First-principles data

We ran PBEsol+DMFT on Mg2RuIrZn2 [Amm2, orthorhombic] (1 + 1 superlattice) and found that its electronic specific-heat coefficient γ is 17.022 mJ/(mol K²).
We ran r2SCAN+rVV10 on CsEuMgTe3 [Cmcm] and found that its E_hull is 59 meV per atom, its cohesive energy is 3.43 eV atom⁻¹, its density of states at the Fermi level is 0.46 per eV per atom, its bare electronic specific heat coefficient γ is 6.54 mJ/(mol K²), its mass per unit volume is 4.97 g cm⁻³ and its ΔH_f (incl. SOC) is -1.354 eV atom⁻¹.
When ScRh4Zn3 [R-3m, rhombohedral] is calculated with r²SCAN, the E_hull is 3 meV per atom, the cohesive energy is 4.42 eV atom⁻¹, the density of states at the Fermi level is 0.43 per eV per atom, the bare electronic specific heat coefficient γ is 8.16 mJ/(mol K²) and the mass per unit volume is 9.68 g cm⁻³.
We ran r²SCAN on NdVGe3 [P63/mmc] and found that its E_hull is 0.0 meV per atom, its density of states at the Fermi level is 0.15 per eV per atom, its bare electronic specific heat coefficient γ is 1.75 mJ/(mol K²), its mass per unit volume is 7.14 g cm⁻³ and its net moment of the non-4f electrons is 0.00 μB per formula unit.
We ran r2SCAN, harmonic, at constant volume on Ra5Nb4O15 [P-3m1, trigonal] and found that its harmonic vibrational heat capacity at 298 K calculated with r2SCAN is 487 J/(mol K).
We ran r2SCAN+rVV10 on amorphous Al0.5Si0.5O1.57N0.12 (remark: a learned potential made the glass) and found that its lattice vibrational entropy at room temperature is 1.61 k_B per atom and its ZPVE is 98.8 meV per atom.
We ran a learned potential, harmonic, on a structure that the potential relaxed and DFT didn't on SiSeS [P2_1/c, monoclinic] and found that its ω_upper/ω_lower of the lowest phonon gap (MLIP, 1 if none) is 1.26, its vibrational zero-point energy calculated with a machine learning force field is 50.0 meV per atom and its harmonic lattice entropy at 298 K from ML force field phonons is 84.0 J/(mol K).
When FeRhSi2 [P4/mmm] is calculated with PBEsol+DMFT, the electronic specific-heat coefficient γ is 24.688 mJ/(mol K²).